First-principles data

BaCuSnSb (Cmcm)
functional: r2SCAN+rVV10
Sn 5p electron count per atom (filled states): 3.2
occupied Sn 5p band centre relative to EF: -2.56 eV
Sb 5s electron count per atom (filled states): 1.7
occupied Sb 5s band centre relative to EF: -9.51 eV
Sb 5p electron count per atom (filled states): 4.0
occupied Sb 5p band centre relative to EF: -2.87 eV

monoclinic Ag₂SbAsTe₄ (No. 10)
functional: r2SCAN+rVV10
Te 5p electron count per atom (filled states): 4.3
occupied Te 5p band centre relative to EF: -3.16 eV

orthorhombic UV₂O₈ (No. 62)
functional: DFT-r2SCAN
U 6d electron count per atom (filled states): 1.6
centre of gravity of the occupied U 6d states with respect to the top of the valence band: -3.12 eV
U 5f electron count per atom (filled states): 2.6
centre of gravity of the occupied U 5f states with respect to the top of the valence band: -1.68 eV
V 3d electron count per atom (filled states): 2.9
centre of gravity of the occupied V 3d states with respect to the top of the valence band: -3.23 eV

tetragonal Sr₂Zn₄InAl₃ (No. 115)
functional: DFT-r2SCAN
Zn 3d electron count per atom (filled states): 10
occupied Zn 3d band centre relative to EF: -7.45 eV
In 5s electron count per atom (filled states): 1.4
occupied In 5s band centre relative to EF: -5.71 eV
In 5p electron count per atom (filled states): 2.9
occupied In 5p band centre relative to EF: -2.77 eV

FeCo2Pt6 (C2/m)
functional: DFT-r2SCAN
Fe 3d electron count per atom (filled states): 6.4
occupied Fe 3d band centre relative to EF: -3.83 eV
Co 3d electron count per atom (filled states): 7.6
occupied Co 3d band centre relative to EF: -2.70 eV
Pt 5d electron count per atom (filled states): 9.0
occupied Pt 5d band centre relative to EF: -3.63 eV

tetragonal CoNiZn₂ (No. 123)
functional: DFT-r2SCAN
Co 3d electron count per atom (filled states): 7.9
occupied Co 3d band centre relative to EF: -2.44 eV
Ni 3d electron count per atom (filled states): 9.1
occupied Ni 3d band centre relative to EF: -1.88 eV
Zn 3d electron count per atom (filled states): 10
occupied Zn 3d band centre relative to EF: -7.54 eV

Sc3ZnC (Imma)
functional: DFT-r2SCAN
Sc 3d electron count per atom (filled states): 1.9
occupied Sc 3d band centre relative to EF: -1.54 eV
Zn 3d electron count per atom (filled states): 9.9
occupied Zn 3d band centre relative to EF: -6.78 eV
C 2p electron count per atom (filled states): 3.6
occupied C 2p band centre relative to EF: -2.28 eV

VMo2S4 (C2/c)
functional: DFT-r2SCAN
V 3d electron count per atom (filled states): 3.8
centre of gravity of the occupied V 3d states with respect to the top of the valence band: -1.93 eV
Mo 4d electron count per atom (filled states): 5.2
centre of gravity of the occupied Mo 4d states with respect to the top of the valence band: -3.55 eV
S 3p electron count per atom (filled states): 4.5
centre of gravity of the occupied S 3p states with respect to the top of the valence band: -4.74 eV

tetragonal Na₂AgAsSe₄ (No. 82)
functional: r2SCAN+rVV10
Ag 4d electron count per atom (filled states): 9.8
centre of gravity of the occupied Ag 4d states with respect to the top of the valence band: -3.68 eV
As 4s electron count per atom (filled states): 1.5
centre of gravity of the occupied As 4s states with respect to the top of the valence band: -12.76 eV
As 4p electron count per atom (filled states): 2.9
Se 4p electron count per atom (filled states): 4.7

tetragonal BaAgGa₂Al (No. 119)
functional: DFT-r2SCAN
Ba 5p electron count per atom (filled states): 5.9
occupied Ba 5p band centre relative to EF: -13.35 eV
Ag 4d electron count per atom (filled states): 9.8
occupied Ag 4d band centre relative to EF: -5.00 eV
Ga 4s electron count per atom (filled states): 1.3
occupied Ga 4s band centre relative to EF: -6.32 eV

tetragonal YBiO₂Br₂ (No. 99)
functional: r2SCAN+rVV10
O 2p electron count per atom (filled states): 4.9
centre of gravity of the occupied O 2p states with respect to the top of the valence band: -2.58 eV
Br 4p electron count per atom (filled states): 5.4
centre of gravity of the occupied Br 4p states with respect to the top of the valence band: -1.56 eV

rhombohedral Li₇NbO₆ (No. 146)
functional: DFT-r2SCAN
Nb 4d electron count per atom (filled states): 2.6
centre of gravity of the occupied Nb 4d states with respect to the top of the valence band: -3.24 eV
O 2p electron count per atom (filled states): 5.2
centre of gravity of the occupied O 2p states with respect to the top of the valence band: -1.59 eV

Li2Ca7TlN2 (Cmmm)
functional: DFT-r2SCAN
Tl 6s electron count per atom (filled states): 1.7
occupied Tl 6s band centre relative to EF: -6.51 eV
Tl 6p electron count per atom (filled states): 3.6
occupied Tl 6p band centre relative to EF: -0.85 eV
N 2p electron count per atom (filled states): 4.9
occupied N 2p band centre relative to EF: -2.24 eV

monoclinic RbSnCl₂F (No. 11)
functional: r2SCAN+rVV10
Rb 4p electron count per atom (filled states): 6.0
centre of gravity of the occupied Rb 4p states with respect to the top of the valence band: -9.33 eV
Sn 5s electron count per atom (filled states): 1.8
centre of gravity of the occupied Sn 5s states with respect to the top of the valence band: -4.14 eV
Sn 5p electron count per atom (filled states): 1.1
centre of gravity of the occupied Sn 5p states with respect to the top of the valence band: -3.29 eV

hexagonal YbIr₃B₂ (No. 191)
functional: DFT-r2SCAN
B 2p electron count per atom (filled states): 2.5
occupied B 2p band centre relative to EF: -5.45 eV

ZnSnTeO6 (P321)
functional: DFT-r2SCAN
Te 5s electron count per atom (filled states): 0.7
centre of gravity of the occupied Te 5s states with respect to the top of the valence band: -9.44 eV
Te 5p electron count per atom (filled states): 1.2
centre of gravity of the occupied Te 5p states with respect to the top of the valence band: -5.19 eV
O 2p electron count per atom (filled states): 5.1
centre of gravity of the occupied O 2p states with respect to the top of the valence band: -2.43 eV